First-principles data

compound	space group	system	functional	remark	result
B$_5$O$_{12}$Tm$_3$	No. 53	interstitial H atom	DD-RSH-CAM	4f levels left out	(+/-) level relative to the valence band maximum 6.29 eV; (+/-) level's depth below the conduction band minimum 2.65 eV
K3PS4	Pnma	-	an optimally tuned hybrid (PBE-based)	-	calculated band gap indirectness (E$_{dir}$ − E$_g$) from the optimally tuned hybrid 0.00 eV; optimally tuned short-range exact-exchange fraction 37.1 %; mean-square spread of the Wannier orbital chosen for optimal tuning 3.14 Å²
Mn$_3$O$_6$Zn	No. 14	-	r2SCAN+U	-	splitting between the top valence band and the next same-spin band 0.00 eV
BaAg2SiTe2S2	Fmm2	-	r2SCAN+rVV10	-	calculated E$_{gap}$ 1.19 eV